Computed values

Ir2NiO6 (space group No. 136); DFT (PBEsol); net magnetization 0.15 μB/atom
SrRh2(SeO3)4 (space group No. 10), positive charge carriers (holes); r2SCAN + spin-orbit coupling; Seebeck coefficient α for a doping density of 1e+18/cm³ at 900 K 772 μV/K; Seebeck coefficient α for a doping density of 1e+19/cm³ at 900 K 574 μV/K; Seebeck coefficient α for a doping density of 1e+20/cm³ at 900 K 376 μV/K; Seebeck coefficient α for a doping density of 1e+21/cm³ at 900 K 175 μV/K
Y5In2Te2 (space group No. 64); r2SCAN+rVV10; computed energy gap 0.00 eV
CoPt2Ni4 (space group No. 2); DFT (PBEsol); mean atomic volume 11.9 Å^3/atom
Zr2Ge (space group No. 139); DFT (r2SCAN); mean Bader charge on zirconium atoms 0.96 e; mean Bader charge on germanium atoms -1.92 e
PbCd2S3 (space group No. 44); DFT (PBEsol); lowest q = 0 optical phonon frequency ν_opt (minus sign if imaginary) 26.45 cm⁻¹; mean clamped-ion dielectric constant 6.580; orientationally averaged refractive index in the long-wavelength limit 2.565
Ga2SiS (space group I-42d); DFT (r2SCAN); max. phonon frequency 418 cm⁻¹; highest zone-center longitudinal optical phonon frequency 418 cm⁻¹; mean vibrational frequency 224 cm⁻¹; θD (from mean phonon frequency) 430 K; largest phonon DOS gap 59 cm⁻¹; zero-point energy 41.7 meV per atom
Sc6Co5Ga (space group No. 71); DFT (r2SCAN); number of electrons in occupied 4p states per Ga atom 2.9; mean energy of the filled gallium 4p states measured from the Fermi level -2.21 eV
Lu2PdAg (space group P4/mmm), +1.5% uniaxial strain along [110], other dimensions held; DFT (r2SCAN); lowest q = 0 optical phonon frequency ν_opt (minus sign if imaginary) 63.31 cm⁻¹
ordered TiGe0.5Si1.5 (space group No. 20), (001) surface; DFT (r2SCAN); surface energy 1.93 J/m2
Y3Al5O12 (YAG) (space group No. 230), interstitial Ta diffusion, garnet, 2+ charge state, unpaired electrons: 1; DFT (r2SCAN) (remark: By the program's test, r2SCAN's top is a crossing of two electronic states, and not a smooth saddle); E_mig for 3D diffusion 1.66 eV
AlN(10−10) with a Be(0001) overlayer; r2SCAN+rVV10; interfacial spacing d 2.13 Å
Na6Zn(SO4)4·2H2O (space group No. 2); DFT (r2SCAN); Eg (r2SCAN, no SOC) 5.83 eV
LaNi2P2 (space group No. 139); DFT (PBEsol); lowest q = 0 optical phonon frequency ν_opt (minus sign if imaginary) 97.99 cm⁻¹
Cs8Te (space group I4/m); r2SCAN, for the best-conducting or the mean polarisation; ħω_p of the lowest plasmon (most conductive polarisation or polarisation average) 2.04 eV
AgBiOS (space group P4/nmm), electrons; r2SCAN + spin-orbit coupling (remark: The undoped crystal's own electrons and holes change the coefficient by 10 μV/K or more up to 10¹⁸ per cm³ at 900 K, and the second set's often at heavier doping and lower temperature too. Those values hang on the gap, and on giving electrons and holes the same relaxation time. r2SCAN usually makes a gap too narrow. HSE06 gives these bands a gap of 1.12 eV); peak τ-scaled power factor σS²/τ at room temperature 2.3 ×10¹⁰ W/(m K² s); peak τ-scaled power factor σS²/τ at 600 K 7.3 ×10¹⁰ W/(m K² s); peak τ-scaled power factor σS²/τ at 900 K 14 ×10¹⁰ W/(m K² s)
Sr2RhRuO8 (space group P1); DFT (r2SCAN); average spin moment per Rh atom including induced moments 2.11 μ_B; average spin moment per Ru atom including induced moments 0.52 μ_B
Pd3CuBe2 (space group No. 123); DFT (r2SCAN); copper electric field gradient (Vzz) 0.42 ×10²¹ V/m²; (Vxx − Vyy)/Vzz at the Cu site 0.00; Cu quadrupolar coupling constant CQ (absolute value) 2.25 MHz; highest pure quadrupole resonance frequency of copper 1.12 MHz; beryllium electric field gradient (Vzz) -0.02 ×10²¹ V/m²
cubic yttrium oxide (space group No. 206), Mg interstitial defect (Mg(i)), growth conditions giving the lowest defect formation energy; r2SCAN with HSE06 band edges; midgap formation energy -0.15 eV
ordered CdSe0.25Te0.75 (space group No. 65); GAM; mean atomic volume 30.2 Å^3/atom
Sr2Ca2Sb2S (space group No. 139), shear strain of +4.5% between the [001] and [110] directions; hybrid DFT (HSE06); mean NN distance 2.923 Å; min. Ca–1NN distance 2.595 Å; maximum first-shell bond length around calcium 2.595 Å
CaW2Si2C (space group No. 123); DFT (r2SCAN); silicon electric field gradient (Vzz) 0.10 ×10²¹ V/m²; (Vxx − Vyy)/Vzz at the Si site 0.00; carbon electric field gradient (Vzz) 2.95 ×10²¹ V/m²; (Vxx − Vyy)/Vzz at the C site 0.00
Ca3Mg3In2Ga (space group No. 189); DFT (r2SCAN); elastic stiffness C11 62.8 GPa; elastic stiffness C12 17.6 GPa; elastic stiffness C13 42.0 GPa; elastic stiffness C33 30.5 GPa; elastic stiffness C44 42.4 GPa
gray arsenic; DFT (PBE); computed energy gap 0.00 eV [experiment: As (amorphous): band gap 1.18 eV (300 K)]
NbFeNi2 (space group I4/mmm); DFT (r2SCAN); elastic stiffness C11 256 GPa; elastic stiffness C12 180 GPa; elastic stiffness C13 152 GPa; elastic stiffness C33 324 GPa; elastic stiffness C44 121 GPa; elastic stiffness C66 128 GPa
Al3P2As (space group No. 44), (100) in-plane biaxial strain of +1.5%, no out-of-plane cell relaxation; hybrid DFT (HSE06); computed minimum direct band gap 2.257 eV
ordered ScMg1.5Zn1.5 (space group No. 6); DFT (r2SCAN); average Bader volume of Sc 13.6 Å^3; average Bader volume of Mg 8.8 Å^3; average Bader volume of Zn 32.5 Å^3
Ca2Au3GaAl4 (space group No. 115); DFT (r2SCAN); ε1 at 633 nm -12; imaginary part of the dielectric function at 633 nm 19
NaS2F2 (space group C2/m); hybrid DFT (HSE06); density of states within about 0.2 eV of the Fermi energy 0.069 states/eV per atom; GH 14.32 GPa; E_Hill 35.29 GPa; Poisson's ratio (Voigt–Reuss–Hill average) 0.233; longitudinal acoustic velocity (polycrystalline average) 4.130 km s⁻¹; transverse wave speed cT in a polycrystalline solid 2.438 km s⁻¹
NdNiSn (space group No. 62); anisotropic Eliashberg theory in r2SCAN; anisotropic Eliashberg Tc (r2SCAN) 1.2 K
K2CuBi (space group Cmcm); DFT (PBEsol); heat of formation -0.19 eV per atom
C17H23NO4 (space group P1); r2SCAN+rVV10; effective electron mass at 2° to the a direction 1.1 mₑ; conduction-band effective mass 7° off the ac-plane normal 2.2 mₑ